DFT results

Q: What does PET-OMat-S (machine-learned potential) give for MnN2Ta [#187] (remark: not the ground state)?
A: The volume of the unit cell (4 atoms) is 40.49 Å³.

Q: What does vdW-DF-cx give for CsRbBr2 [P-6m2]?
A: The volume of the unit cell is 172.6 Å³ and the number of formula units Z is 1.

Q: What does r²SCAN give for GaIK2O6 [#225]?
A: The volume of the unit cell (Z = 4) is 469.6 Å³.

Q: What does r²SCAN give for Fe3RhTi4 [#123]?
A: The volume of the unit cell (8 atoms) is 108.5 Å³.

Task: estimate the r²SCAN result for AgAuPt2 [#12].
Answer: volume of the unit cell 130.7 Å³ and number of formula units Z 2

Task: estimate the r²SCAN result for CeIrAl4 [Cmcm].
Answer: volume of the unit cell 452.9 Å³ and number of formula units Z 4

Task: estimate the PET-OMat-S (machine-learned potential) result for ZrGeSi [F222].
Answer: volume of the unit cell (24 atoms) 421.4 Å³

Q: What does r²SCAN give for As3Ga4P [#38]?
A: The volume of the unit cell (16 atoms) is 373.1 Å³.

Q: What does PET-MAD-S 1.6+D3(BJ) (machine-learned potential) give for ZnO (zinc(II) oxide) [#136]?
A: The volume of the unit cell (Z = 4) is 97.44 Å³ and the volume per atom is 12.18 Å³.

Task: estimate the r²SCAN result for Cu3Se3TaTe [#160].
Answer: volume of the unit cell (hexagonal axes) 568.3 Å³ and number of formula units Z 3

Task: estimate the r²SCAN+U result for LiCoO2 [Fd-3m].
Answer: volume of the unit cell 506.9 Å³ and number of atoms in the cell 64

Q: What does r²SCAN give for palmierite-type barium orthovanadate?
A: The volume of the unit cell (hexagonal axes, 39 atoms) is 619.7 Å³.

Q: What does PET-MAD-S 1.6 (machine-learned potential) give for RaZrO3 [Pm-3m]?
A: The volume of the unit cell is 77.89 Å³ and the number of atoms in the cell is 5.

Q: What does r²SCAN give for C3Si3Ta4V2 [#15]?
A: The volume of the unit cell is 615.8 Å³ and the number of atoms in the cell is 48.

Q: What does r²SCAN give for In2GaAs2Sb [P1]?
A: The volume of the unit cell is 171.3 Å³ and the number of atoms in the cell is 6.

Task: estimate the LDA result for GePb [#216].
Answer: volume of the unit cell 249.6 Å³ and number of atoms in the cell 8

Task: estimate the PET-MAD-S 1.6 (machine-learned potential) result for Pb8S3Se4Te [#160].
Answer: volume of the unit cell (hexagonal axes) 1398 Å³ and number of formula units Z 3

Q: What does r²SCAN+U give for Cu2O5Y2 [#33]?
A: The volume of the unit cell is 472.0 Å³, the number of atoms in the cell is 36 and the volume per atom is 13.11 Å³.

Q: What does r²SCAN give for RbZnP [P63/mmc]?
A: The volume of the unit cell is 156.7 Å³ and the number of formula units Z is 2.

Task: estimate the r²SCAN result for ScZrCoSi2 [C2/m].
Answer: volume of the unit cell 317.0 Å³ and number of atoms in the cell 20

Task: estimate the LDA result for bct elemental tin [#139].
Answer: volume of the unit cell (2 atoms) 51.43 Å³

Q: What does rev-vdW-DF2 give for HfI6K2 [#148]?
A: The volume of the unit cell (hexagonal axes) is 1098 Å³ and the number of atoms in the cell is 27.

Task: estimate the AM05 result for LiBC4N4 (LiTCB) [#215].
Answer: volume of the unit cell 170.4 Å³ and number of atoms in the cell 10

Q: What does r²SCAN+rVV10 give for C13H13ClN4O7 [#2]?
A: The volume of the unit cell (76 atoms) is 736.4 Å³ and the volume per atom is 9.690 Å³.